Within LDA+U, MnFeC2O6 (R-3) (remark: another spin order may be lower) is found to have a net moment of 1.0 μB/formula unit.
Within r2SCAN+rVV10, MgHgCl3 (Immm) is found to have a total magnetic moment per formula unit of 0.00 μB.
Within r2SCANh, CaZn15Si16As16P16 (C2) is found to have a net magnetic moment of 0.00 μB/formula unit.
Ca4Ge2S3 (P-3m1) was studied in r2SCAN+rVV10, where its magnetic moment equals 0.00 μB per formula unit.